Calculated properties

[DFT-r2SCAN] Ba2Mg2CuAg (#74): mean nearest-neighbour (NN) distance of silver for a coordination number of 4 = 2.870 Å